First-principles data

With DFT (r2SCAN), we obtain for Na2ScInS4 (P2/m, no. 10) a principal component of the electric field gradient at the scandium site of 0.64 ×10²¹ V/m², an asymmetry parameter of the electric field gradient at Sc of 0.39, an absolute value of the nuclear quadrupole coupling constant of scandium of 3.38 MHz, a highest NQR transition frequency for Sc of 0.713 MHz, a principal component of the electric field gradient at the indium site of 2.55 ×10²¹ V/m² and an asymmetry parameter of the electric field gradient at In of 0.41.
Calculations on chromium on the silicon site in amorphous O-Hf-Si (16.7 at.% Hf and 16.7 at.% Si, balance O) (site-averaged) with hybrid DFT (HSE06) (remark: this method missed its lab check; a learned potential made the glass) yield a vertical (Franck–Condon) -1 → 0 transition level above the VBM of 1.17 eV, a vertical CTL (-1 → 0) depth from the CBM of 4.77 eV, a vertical (Franck–Condon) -2 → -1 transition level above the VBM of 2.68 eV and a vertical CTL (-2 → -1) depth from the CBM of 3.26 eV.
With hybrid DFT (HSE06), we obtain for Tl3TmSe3 (P21/m, no. 11) (remark: 4f levels left out) a calculated smallest direct gap of 2.00 eV, a calculated band gap including spin-orbit coupling of 1.06 eV and a calculated lowest direct energy gap with spin–orbit effects of 1.78 eV.
With DFT (r2SCAN), we obtain for a neutral oxygen vacancy defect in Cu3Nb2O8 (P-1, no. 2) (2i site at (0.36, 0.74, 0.37), O-rich conditions) an unrelaxed defect formation energy of 4.56 eV and a change in net magnetic moment of 2 μ_B.